r2SCAN meta-GGA predicts that monoclinic Ag₂Cu₃Pd₂ in C2/m has a mean imaginary part of the interband dielectric function from 800 to 2500 nm of 25.